First-principles data

C₁₂H₁₇N₄O₆P [Pmn2₁] by r2SCAN+rVV10 -> c-axis hole effective mass 7.0 m₀
BaSr₃Si₂ [Pmc2₁] by r²SCAN -> m*h,a 0.13 m₀, c-axis hole effective mass 1.3 m₀, mh* (∥ b) 1.9 m₀